Computed values

BiSbI<sub>6</sub> (No. 148) / PET-OMat-S+D3(BJ) (machine-learned potential) / unit cell volume (hexagonal axes) 1979 Å³ / number of atoms in the cell 48
CoB (No. 62) / PBEsol / unit cell volume 60.54 Å³ / number of formula units Z 4
Ga<sub>2</sub>AlPAs<sub>2</sub> (No. 5) / PBEsol / volume of the unit cell 524.8 Å³ / number of atoms in the cell 24
InScN<sub>2</sub> (No. 156) / PW91 / volume of the conventional unit cell 245.4 Å³ / number of formula units Z 4
Ti<sub>5</sub>Ga (No. 65) / r2SCAN+SOC / unit cell volume 198.7 Å³ / number of atoms in the cell 12 / volume per atom 16.56 Å³
Pt5Zn (Cmmm) / HISS+SOC / cell volume V (12 atoms) 176.3 Å³ / volume per atom 14.69 Å³
α-BiI / r2SCAN+D4 / unit-cell volume 1322 Å³ / number of formula units Z 16 / volume per atom 41.31 Å³
NbMoCN (No. 156) / revPBE / cell volume V 43.48 Å³ / number of atoms in the cell 4
Rb<sub>3</sub>YCl<sub>6</sub> (No. 148) / SevenNet-0 (machine-learned potential) / cell volume V (hexagonal axes) 1093 Å³ / number of atoms in the cell 30 / volume per atom 36.43 Å³
kappa-phase Hf<sub>9</sub>Mo<sub>4</sub>Si / r2SCAN / unit cell volume (Z = 2) 558.6 Å³
V<sub>4</sub>Mn<sub>2</sub>Ir<sub>5</sub>Ru (No. 139) / HSE06 (remark: doubtful: it relaxed to a cell whose proportions differ from the given one's by over 8%) / conventional cell volume (Z = 2) 337.9 Å³ / volume per atom 14.08 Å³
K<sub>2</sub>MgH<sub>2</sub>F<sub>2</sub> (No. 139) / r2SCAN+rVV10 / unit cell volume (Z = 2) 213.8 Å³
Ba11InSb2As7 (Iba2) / r2SCAN+rVV10 / unit cell volume 2957 Å³ / number of formula units Z 4
PdNb<sub>2</sub>S<sub>3</sub>Se<sub>3</sub> (No. 8) / vdW-DF2 / unit cell volume (Z = 2) 423.5 Å³ / volume per atom 23.53 Å³
Cs3BaGe2Br9 (P-3m1) / r2SCAN+rVV10 / volume of the conventional unit cell 567.8 Å³ / number of formula units Z 1
ScSn<sub>2</sub>TaO<sub>6</sub> (No. 38) / r2SCAN / unit cell volume 278.1 Å³ / number of atoms in the cell 20